Calculated properties

## Ca2AlBiO6 (I4/m, no. 87)
GGA-PBEsol results
unit cell volume (Z = 2): 235.9 Å³

## SrMg2UN4 (I4/mmm)
r²SCAN results
unit cell volume (Z = 2): 217.9 Å³
volume per atom: 13.62 Å³

## Rb2MgCrF6 (Pmc21, no. 26)
r2SCAN+U results
unit cell volume: 285.6 Å³
number of formula units Z: 2

## LiZrBi (P4/nmm)
GGA-PBEsol results
unit cell volume (6 atoms): 141.1 Å³
volume per atom: 23.52 Å³

## Ba3InN (Amm2, no. 38)
r²SCAN results
unit cell volume: 358.8 Å³
number of atoms in the cell: 10
volume per atom: 35.88 Å³

## W2Pt4Ni3 (C2/m, no. 12)
MACE-MPA-0 (machine-learned potential) results
unit cell volume (Z = 2): 253.7 Å³

## Pd7Ge2Si2 (P3m1, no. 156)
GGA-PBEsol results
unit cell volume (11 atoms): 169.5 Å³

## BaS2 (I4/mcm, no. 140)
DFT-LDA results
unit cell volume (Z = 4): 310.7 Å³

## Ba2NbTiO6 (P4/mmm)
MACE-MPA-0 (machine-learned potential) results
unit cell volume (Z = 1): 137.9 Å³

## KSO4 (P-1, no. 2)
r²SCAN results
unit cell volume (12 atoms): 179.4 Å³

## LaTaC2 (R-3m, no. 166)
r²SCAN results
unit cell volume (hexagonal axes, 12 atoms): 175.2 Å³
volume per atom: 14.60 Å³

## BaMgLa2O5 (Immm)
r²SCAN results
unit cell volume (Z = 2): 279.3 Å³
volume per atom: 15.52 Å³

## Cu3ZnV4O14 (P1, no. 1)
r2SCAN+U results
unit cell volume: 292.4 Å³
number of formula units Z: 1
volume per atom: 13.29 Å³

## Hf2InAlC (P4/mmm, no. 123)
GGA-PBEsol results
unit cell volume: 82.86 Å³
number of formula units Z: 1

## Ba2Ni3O8 (C2/m, no. 12)
HSE results
unit cell volume: 336.9 Å³
number of formula units Z: 2

## PbFe2O4 (P1, no. 1)
HSEsol results
unit cell volume: 114.7 Å³
number of atoms in the cell: 7

## ordered Mg0.25Zn0.75O (Pm, no. 6)
r²SCAN results
unit cell volume: 94.83 Å³
number of atoms in the cell: 8
volume per atom: 11.85 Å³

## VNiCu (Imm2)
GGA-PBEsol results
unit cell volume: 68.23 Å³
number of formula units Z: 2
volume per atom: 11.37 Å³

## NiAg2Si (I-4m2, no. 119)
PET-OMat-S (machine-learned potential) results
unit cell volume: 118.0 Å³
number of formula units Z: 2

## GaScO3 (Cmcm, no. 63)
SevenNet-0 (machine-learned potential) results
unit cell volume: 200.6 Å³
number of atoms in the cell: 20

## β-Y2Si2O7 (C2/m)
GGA-PBE results
unit cell volume (22 atoms): 292.2 Å³

## AgBr3 (R-3m, no. 166)
GGA-PBEsol results
unit cell volume (hexagonal axes, Z = 3): 361.7 Å³

## Al2Ni (P-3m1, no. 164)
GGA-PBEsol results
unit cell volume: 40.55 Å³
number of formula units Z: 1

## MnSn2 (I4/mcm, no. 140)
PET-OMATPES (a learned potential that was trained on r2SCAN), at its own relaxed structure and not DFT's results
unit cell volume: 255.5 Å³
number of atoms in the cell: 12
volume per atom: 21.29 Å³

## ZnGa2As2 (P3, no. 143)
r2SCAN+rVV10 results
unit cell volume (Z = 15): 1580 Å³

## Zr3IrAl3Si2 (P-62m, no. 189)
r²SCAN results
unit cell volume: 152.1 Å³
number of atoms in the cell: 9

## Ba4RhPdAg2 (Pm, no. 6)
r²SCAN results
unit cell volume (8 atoms): 260.9 Å³

## MgBeSn2P2As2 (P1)
GGA-PBEsol results
unit cell volume (8 atoms): 185.9 Å³
volume per atom: 23.23 Å³

## NbW3Co8 (P-4m2, no. 115)
GGA-PBEsol results
unit cell volume (Z = 1): 141.5 Å³

## Co2HfSnO6 (P3, no. 143)
r2SCAN+U+rVV10 results
unit cell volume: 339.3 Å³
number of atoms in the cell: 30
volume per atom: 11.31 Å³

## Al4SbAs3 (P-43m, no. 215)
GGA-PBEsol results
unit cell volume: 195.5 Å³
number of formula units Z: 1

## RbCuAl2Te4 (Ama2, no. 40)
r2SCAN+rVV10 results
unit cell volume (Z = 4): 1023 Å³